Calculated properties

compound & symmetry & theory & remark & result \\
\hline
Fe1 Ni9 Ti2 & P4/mmm, no. 123 & GGA-PBEsol & - & conventional cell volume (12 atoms) 132.7 Å³ \\
tetragonal lead(II) titanate & - & GGA-PBEsol & doubtful: it relaxed to a cell whose proportions differ from the given one's by over 8% & volume of the unit cell (Z = 1) 63.50 Å³ \\
Al1 In2 Li1 Sb2 Te2 & P-4m2, no. 115 & r²SCAN+rVV10 & - & cell volume V 257.2 Å³; number of atoms in the cell 8 \\
Ir2 La1 Zn2 & I4/mmm, no. 139 & HSE06 & - & volume of the conventional unit cell (Z = 2) 191.0 Å³; volume per atom 19.10 Å³ \\
Ti2MoPb & Fm-3m & r²SCAN & - & unit cell volume (16 atoms) 281.3 Å³ \\
Cu2 Pd1 Sn4 & R-3m, no. 166 & r²SCAN & - & unit cell volume (hexagonal axes) 429.1 Å³; number of formula units Z 3 \\
Cu2 Ge1 O6 Sn1 & R3, no. 146 & GGA-PBE & - & unit-cell volume (hexagonal axes, 30 atoms) 329.5 Å³; volume per atom 10.98 Å³ \\
Nb1 Si4 Ti2 V1 & Pmmm, no. 47 & r²SCAN & - & conventional cell volume 115.0 Å³; number of formula units Z 1 \\